DFT results

With LAK, we obtain for Al₂AuPd₃Mg₄ (#5) (remark: doubtful: it includes the strain energy of another functional's geometry) a mixing enthalpy with respect to Immm Mg₂Pd₂Al and Immm Mg₂Au₂Al of -10.29 meV/atom.